Computed values

Q: What does DFT-PBE give for Au3 Pd1 Sn1 [P3m1, no. 156]?
A: The unit cell volume (Z = 1) is 101.7 Å³.

Q: What does DFT-r2SCAN give for P1 Re1 Se1 [P2_1/c, no. 14]?
A: The conventional cell volume is 200.0 Å³ and the number of formula units Z is 4.